Compound; Symmetry; Functional; Result
InNiMg4; Immm, #71; DFT-r2SCAN; "cell volume V 483.6 Å³; number of atoms in the cell 24"
silicon phosphide (SiP); I4mm, #107; DFT-HSE06; cell volume V (4 atoms) 63.10 Å³